Computed values

| crystal | symmetry | theory | result |
|---|---|---|---|
| SiC | I-4m2 | r2SCAN meta-GGA | cell volume 213.7 Å³; number of atoms in the cell 20 |
| TiMoSe$_{2}$Te$_{2}$ | P2/m | rVV10 | unit cell volume (6 atoms) 147.2 Å³ |
| Lu$_{2}$CaO$_{4}$ | Cmcm | PBE0 | unit-cell volume (Z = 4) 376.6 Å³ |
| Mg$_{2}$Ba$_{3}$ | P4/mmm | r2SCAN meta-GGA | unit cell volume (Z = 2) 472.2 Å³ |
| Y2LuAuZn2 | P-3m1 | r2SCAN-L | volume of the unit cell 133.5 Å³; number of atoms in the cell 6 |
| Hf$_{3}$C$_{2}$O | C2/m | MACE-MPA-0 (machine-learned potential) | conventional cell volume (24 atoms) 294.5 Å³ |
| Ir5ZnAl4 | P4/mmm | PET-OMat-S (machine-learned potential) | cell volume V (Z = 1) 137.4 Å³ |
| BiAuCa$_{2}$ | Fm$\bar{3}$m | r2SCAN meta-GGA | conventional cell volume 434.7 Å³; number of formula units Z 4 |
| V$_{2}$CsO$_{5}$ | P2$_{1}$/m | r2SCAN meta-GGA | unit cell volume (16 atoms) 281.0 Å³ |
| gallium tantalate | I4$_{1}$/a | r2SCAN meta-GGA | unit cell volume 239.0 Å³; number of formula units Z 4; volume per atom 9.960 Å³ |
| CsCl-type InLa | Pm$\bar{3}$m | r2SCAN meta-GGA | volume of the unit cell (2 atoms) 61.95 Å³; volume per atom 30.97 Å³ |
| Pt$_{8}$Fe$_{3}$ | C2/m | EAM (force field) | volume of the conventional unit cell (Z = 2) 303.3 Å³ |
| Ti4Zn | I4/mmm | r2SCAN+SOC | cell volume 165.6 Å³; number of formula units Z 2; volume per atom 16.56 Å³ |
| Ru$_{8}$Pt | I4/mmm | HSE06 hybrid DFT | unit-cell volume (18 atoms) 241.9 Å³; volume per atom 13.44 Å³ |
| AlPbO3 | P-31m | r2SCAN meta-GGA | unit cell volume (Z = 2) 149.3 Å³; volume per atom 14.93 Å³ |
| ZnCu$_{2}$Mn$_{2}$Hf | Imm2 | vdW-DF2 | volume of the unit cell (Z = 2) 174.4 Å³ |